r2SCAN meta-GGA gives orthorhombic HfPtSi [Pnma] a shear modulus of 111 GPa and a Young's modulus of 281 GPa.